First-principles data

With HSE06, as a correction to r2SCAN+rVV10, we obtain for a (100)-oriented surface of B1 CaPo a surface ionisation energy by HSE06 of 4.68 eV and a surface electron affinity by HSE06 at the most stable face of 2.75 eV.
Calculations on a (110)-oriented surface of L10 TaIr (8.1 Å slab) with r2SCAN+SOC yield a surface energy of 3.15 J/m2.
Calculations on rhombohedral Y<sub>8</sub>CSe<sub>3</sub>S<sub>3</sub> (R-3m, #166) with DFT (r2SCAN) yield a mean Bader charge (Y) of 1.60 e, a mean Bader charge (C) of -2.46 e, a mean Bader charge (Se) of -1.64 e and a mean Bader charge (S) of -1.82 e.
Calculations on Sn replacing In in double perovskite Sr<sub>2</sub>InNbO<sub>6</sub> (P2<sub>1</sub>/c, #14) with r2SCAN with HSE06 band edges yield a zero phonon line (hole capture at charge 0) of 4.47 eV, a relaxation energy (hole capture at charge 0) of 0.84 eV, a mean phonon energy (hole capture at charge 0) of 79 meV, a lower bound on the Huang Rhys factor (hole capture at charge 0) of 10.7, a classical barrier to nonradiative capture (hole capture at charge 0) of 3.90 eV and an emission peak if radiative (hole capture at charge 0) of 3.62 eV.
With hybrid DFT (HSE06), we obtain for monoclinic CdAlSiN<sub>3</sub> (P2<sub>1</sub>, #4) a calculated band gap of 3.27 eV.
With r2SCAN+U, we obtain for CdNp2F11 (Ibam) a nearest neighbours (Np–F) of 2.12 Å and a nearest neighbours (Cd–F) of 2.32 Å.
Calculations on TbZnSn (P63/mmc) with DFT (r2SCAN) yield a phonon energy below which half of the resistivity at 77 K lies of 13 meV.
Calculations on Li replacing Cu in hexagonal TiCu<sub>3</sub> (P6<sub>3</sub>/mmc, #194) (site fraction 1/18) with DFT (r2SCAN) yield a lattice constant c of 4.172 Å, a mean distance from the doped site to its 12 nearest neighbours of 2.646 Å and a change in volume per atom of 0.626 %.